Computed values

With r²SCAN, we obtain for the (5 1 1) face of cubic cadmium peroxide (Pa-3) (remark: may be polar) a surface energy per unit area of 0.84 J/m2.
With r²SCAN, we obtain for MgHg4Te5 (I-4m2) an e-ph coupling parameter for 0.05 doped holes per atom using the r²SCAN functional of 0.168, an Allen–Dynes log-average phonon frequency (0.05 holes/atom, r2SCAN) of 4.9 meV, an anisotropic Tc at a doping of 0.05 holes per atom (r2SCAN) of 0.0 K and a r2SCAN Tc for p-type doping of 0.05 holes per atom of 0.0 K.
Calculations on Al1 Ga1 Se4 Sr1 (P4/nbm) with r2SCAN+rVV10 yield an isochoric specific heat capacity (298 K) of 0.326 J/g·K.
Calculations on Ga9 Pt2 Sc3 (Immm) with r²SCAN yield an imaginary part of the interband dielectric function at 3 eV of 19 and an imaginary part of the interband dielectric function at 5 eV of 8.4.
With r2SCAN+rVV10 with HSE06 band edges, we obtain for the As vacancy in anorpiment (arsenic trisulfide) (P-1) (site 2i at 0.06 0.14 0.33) a zero-phonon line for electron capture in charge state 0 of 1.69 eV and a lattice reorganization energy λ (e⁻ capture, initial q = 0) of 1.25 eV.
Calculations on interstitial Y in trigonal yttrium oxyfluoride with r2SCAN with HSE06 band edges (remark: further charges may be stable) yield a ZPL energy for hole capture by the +2 charge state of 4.20 eV, a Franck–Condon shift for hole capture at charge +2 of 0.97 eV, a mean energy of the phonons coupled to hole capture by a centre of charge +2 of 60 meV, a lower bound on the Huang–Rhys factor S for hole capture in charge state +2 of 16.2, a ΔEb (classical, nonradiative hole capture, q = +2) of 2.69 eV and a luminescence peak if a centre of charge +2 captures a hole radiatively of 3.23 eV.
Calculations on Bi1 Ga1 O3 (R3c) (at 300 K) with r²SCAN yield a cubic anharmonic force as a percentage of the harmonic force at classical thermal displacements of 15, a four-phonon scattering as a percentage of all scattering of heat-carrying phonons of 12 and a percent of lattice heat conduction due to interband phonon tunneling of 14.
With r²SCAN, we obtain for Hf3 P2 Sb2 Ti1 (P3m1) a Hf 5d PDOS per atom integrated over occupied states of 3.2, an occupied Hf 5d band center relative to the Fermi level of -3.13 eV, a Ti 3d PDOS per atom integrated over occupied states of 3.0, an occupied Ti 3d band center relative to the Fermi level of -2.20 eV, a Sb 5s PDOS per atom integrated over occupied states of 1.5 and an occupied Sb 5s band center relative to the Fermi level of -9.90 eV.